Computed values

| crystal | symmetry | theory | result |
|---|---|---|---|
| Sr$_{2}$Mn$_{2}$Si$_{2}$C | No. 12 | r2SCAN meta-GGA | magnetic transition temperature (MFA) 1880 K; Curie-Weiss temperature θ$_{CW}$ 705 K; spin wave (SW) bandwidth W$_{SW}$ 600 meV |
| SrCoF$_{5}$ | No. 15 | r²SCAN+U | magnetic transition temperature (MFA) 138 K; Curie-Weiss temperature θ$_{CW}$ -143 K; spin wave (SW) bandwidth W$_{SW}$ 18 meV; maximum spin wave speed c$_{max}$ 11 km s⁻¹ |
| Hf$_{2}$Co$_{2}$In | No. 71 | r2SCAN meta-GGA | magnetic transition temperature (MFA) 561 K; Curie-Weiss temperature θ$_{CW}$ 561 K; spin wave (SW) bandwidth W$_{SW}$ 759 meV |
| ZrCrSi | Pnma | r2SCAN meta-GGA | magnetic transition temperature (MFA) 1690 K; Curie-Weiss temperature θ$_{CW}$ -1540 K; spin wave (SW) bandwidth W$_{SW}$ 366 meV; maximum spin wave speed c$_{max}$ 120 km s⁻¹ |
| vanadium(IV) fluoride | No. 12 | r²SCAN+U+rVV10 | magnetic transition temperature (MFA) 38 K; Curie-Weiss temperature θ$_{CW}$ 38 K |
| TlUOsO$_{6}$ | No. 74 | r2SCAN meta-GGA | magnetic transition temperature (MFA) 689 K; Curie-Weiss temperature θ$_{CW}$ -540 K; spin wave (SW) bandwidth W$_{SW}$ 174 meV; maximum spin wave speed c$_{max}$ 98 km s⁻¹ |
| BaSr$_{2}$Mn$_{2}$Si$_{4}$O$_{14}$ | No. 5 | r²SCAN+U | magnetic transition temperature (MFA) 119 K; Curie-Weiss temperature θ$_{CW}$ 119 K; spin wave (SW) bandwidth W$_{SW}$ 32 meV |
| rutile MoO2 | P42/mnm | r2SCAN meta-GGA | magnetic transition temperature (MFA) 836 K; Curie-Weiss temperature θ$_{CW}$ 836 K; spin wave (SW) bandwidth W$_{SW}$ 410 meV |
| CoTa$_{2}$F$_{12}$ | No. 2 | r²SCAN+U+rVV10 | magnetic transition temperature (MFA) 0.43 K; Curie-Weiss temperature θ$_{CW}$ 0.43 K |
| Sc$_{6}$GaBi$_{2}$ | No. 189 | r2SCAN meta-GGA | magnetic transition temperature (MFA) 832 K; Curie-Weiss temperature θ$_{CW}$ 807 K; spin wave (SW) bandwidth W$_{SW}$ 849 meV |
| Sr$_{3}$CoRhO$_{6}$ | No. 15 | r²SCAN+U | magnetic transition temperature (MFA) 82 K; Curie-Weiss temperature θ$_{CW}$ 69 K |
| La3FeWO6S3 | P63/m | r2SCAN meta-GGA | magnetic transition temperature (MFA) 580 K; Curie-Weiss temperature θ$_{CW}$ -438 K; spin wave (SW) bandwidth W$_{SW}$ 71 meV; maximum spin wave speed c$_{max}$ 29 km s⁻¹ |
| TiFeAl | No. 62 | r2SCAN meta-GGA | magnetic transition temperature (MFA) 809 K; Curie-Weiss temperature θ$_{CW}$ 809 K; spin wave (SW) bandwidth W$_{SW}$ 350 meV |